First-principles data

When Fe on In's site in AgInS2 (space group Pna21) is calculated with r2SCAN, against HSE06's band edges, the acceptor level above the VBM is 1.51 eV and the distance of the deepest charge transition level from the closer band edge is 0.09 eV.